DFT results

compound  space group  theory  result
SrCaVMoO6  P21  DFT-r2SCAN  cell volume 234.2 Å³; number of formula units Z 2
TaNb2N3  P-6m2  PET-OMAD-S (machine-learned potential)  unit cell volume (Z = 1) 63.96 Å³